beta-zirconium nitride bromide, Zr vacancy
functional: r2SCAN+rVV10 with HSE06 band edges
zero-phonon energy for hole capture at a centre of charge +1: 1.33 eV
Franck–Condon shift for hole capture at charge +1: 0.75 eV
mean phonon energy of the q → q + 1 hole-capture transition with q = +1: 89 meV
lower bound on the electron–phonon coupling strength (Huang–Rhys S) for hole capture at defect charge +1: 8.5
classical barrier for nonradiative hole capture in charge state +1: 0.11 eV

Cs2PdS2 (Cmc21), (010) surface, 12.5 Å film
functional: r²SCAN
surface energy per unit area: 0.46 J/m²

YbBi2O4Cl (P4/mmm), at 300 K
functional: r²SCAN
phonon frequency below which 50% of the heat is carried for a grain size of 100 nm: 75 cm⁻¹
phonon frequency below which 90% of the heat is carried for a grain size of 100 nm: 331 cm⁻¹

Ba$_3$Ir$_2$NbO$_9$ (P6$_3$/mmc, hexagonal)
functional: r²SCAN
energy above the convex hull: 5 meV atom⁻¹
atomization energy per atom: 5.86 eV per atom
density: 8.33 g/cc
SOC-corrected formation energy: -2.382 eV per atom

SrCaPd (Pnma, orthorhombic)
functional: r²SCAN
mean atoms-in-molecules (AIM) basin volume for Sr: 23.1 Å3
mean atoms-in-molecules (AIM) basin volume for Ca: 18.6 Å3
mean atoms-in-molecules (AIM) basin volume for Pd: 49.8 Å3

Cu$_3$SnF$_8$ (C222, orthorhombic), Mössbauer signal from 119Sn nuclei
functional: r²SCAN
Sn isomer shift δ (vs. CaSnO$_3$ or SnO$_2$): -0.15 mm/s
Mössbauer quadrupole splitting of tin: 0.36 mm/s
V$_{zz}$(Sn): -4.37 ×10²¹ V/m²
EFG asymmetry parameter η at the Sn site: 0.21

LiPdCl$_4$ (P$\bar{1}$, triclinic)
functional: r2SCAN+rVV10
bulk modulus K: 22 GPa

Y2Zn5Ga3 (Ibam)
functional: r²SCAN
average volume per atom: 17.8 A^3/atom